Simulation summary

1. RhPt5 (P4/mmm): DFT (PBEsol) unit-cell volume (Z = 1) 88.66 Å³
2. zirconium platinum sulfide (ZrPt3S8) (P-3m1, No. 164): DFT (LDA) (remark: doubtful: it relaxed to a cell whose proportions differ from the given one's by over 8%) unit-cell volume (12 atoms) 214.9 Å³
3. Ag2GeS2Te (Cmc2_1, No. 36): DFT (r2SCAN) unit-cell volume (24 atoms) 604.5 Å³
4. barium lead titanium oxide (BaPbTi2O6) (I4mm, No. 107): HSEsol unit-cell volume 248.6 Å³, number of formula units Z 2
5. InCdSb (P63mc): DFT (PBEsol) unit-cell volume 160.9 Å³, number of atoms in the cell 6
6. gold bismuth telluride (Au3BiTe4) (C2/m, No. 12): PET-OMAD-S (machine-learned potential) unit-cell volume 418.1 Å³, number of atoms in the cell 16, volume per atom 26.13 Å³
7. Mo3TaS5Se3 (P3m1, No. 156): PET-OMat-S+D3(BJ) (machine-learned potential) unit-cell volume 222.7 Å³, number of atoms in the cell 12, volume per atom 18.56 Å³
8. Ru2CuAl (P4/mmm): PET-OMAD-S (machine-learned potential) unit-cell volume 51.00 Å³, number of atoms in the cell 4, volume per atom 12.75 Å³
9. MnTeS (P3m1, No. 156): r2SCAN+rVV10 unit-cell volume 65.52 Å³, number of atoms in the cell 3
10. YC (Fm-3m): DFT (PBEsol) unit-cell volume 127.4 Å³, number of formula units Z 4
11. bertrandite Be4Si2O9H2: hybrid DFT (HSE06) unit-cell volume (Z = 4) 610.6 Å³
12. C18F12 (C2/c): r2SCAN+D3(BJ) unit-cell volume (Z = 4) 1420 Å³, volume per atom 11.84 Å³
13. Th3YC2As2 (C2, No. 5): DFT (r2SCAN) unit-cell volume 679.0 Å³, number of atoms in the cell 32
14. barium indium aluminum silicide (BaInAlSi) (P1, No. 1): DFT (r2SCAN) unit-cell volume 441.6 Å³, number of formula units Z 4, volume per atom 27.60 Å³
15. magnesium selenide (P4_2/mnm, No. 136): DFT (r2SCAN) unit-cell volume (Z = 4) 218.3 Å³, volume per atom 27.28 Å³
16. hafnium tin oxide (HfSn2O6) (P-31m, No. 162): LC-ωPBE unit-cell volume (9 atoms) 107.3 Å³
17. SbInSeTe2 (R3m): r2SCAN+D3(BJ) unit-cell volume (hexagonal axes) 451.5 Å³, number of atoms in the cell 15, volume per atom 30.10 Å³
18. Rh-Co compound Rh2Co3 (I4/mmm, No. 139): OFR2 unit-cell volume 117.9 Å³, number of formula units Z 2, volume per atom 11.79 Å³
19. iron aluminum silicide (FeAl2Si) (P6_3/mmc, No. 194): DFT (r2SCAN) unit-cell volume 104.9 Å³, number of atoms in the cell 8, volume per atom 13.12 Å³
20. Cu-In compound CuIn (R-3m, No. 166): PET-OMAD-S (machine-learned potential) unit-cell volume (hexagonal axes, Z = 3) 103.7 Å³, volume per atom 17.28 Å³
21. SnGeTi2O8 (P3, No. 143): rigid-ion Morse (force field) unit-cell volume 281.1 Å³, number of atoms in the cell 12
22. AgCuAs2N4 (I-4, No. 82): DFT (r2SCAN) unit-cell volume (Z = 2) 192.4 Å³, volume per atom 12.03 Å³
23. Pt3SnS4Se4 (Cm, No. 8): PET-OMat-S+D3(BJ) (machine-learned potential) unit-cell volume (24 atoms) 488.0 Å³, volume per atom 20.33 Å³
24. Si2CGe (P-4m2, No. 115): DFT (PBEsol) unit-cell volume (8 atoms) 120.9 Å³
25. LaAt3 (Cmcm, No. 63): r2SCAN+D3(BJ) unit-cell volume (16 atoms) 683.5 Å³, volume per atom 42.72 Å³
26. Sr2RbAsI2 (P-6m2, No. 187): PET-MAD-S 1.6 (machine-learned potential) unit-cell volume 236.3 Å³, number of atoms in the cell 6, volume per atom 39.38 Å³
27. tin silicide (Sn5Si) (P-1, No. 2): DFT (r2SCAN) unit-cell volume (72 atoms) 2358 Å³
28. CdInPS (R3m): r2SCAN+D3(BJ)-ATM unit-cell volume (hexagonal axes, 12 atoms) 303.8 Å³, volume per atom 25.31 Å³
29. cadmium antimonide (CdSb2) (I4_122, No. 98): r2SCAN+rVV10 unit-cell volume 377.8 Å³, number of formula units Z 4
30. NbSe2 (R3m): rev-vdW-DF2 unit-cell volume (hexagonal axes) 387.3 Å³, number of formula units Z 6, volume per atom 21.52 Å³
31. BiMg2Sb3O12 (Cmm2, No. 35): DFT (PBEsol) unit-cell volume (36 atoms) 420.7 Å³, volume per atom 11.69 Å³
32. titanium triselenide (Cmcm, No. 63): GFN1-xTB (tight binding) unit-cell volume (16 atoms) 298.2 Å³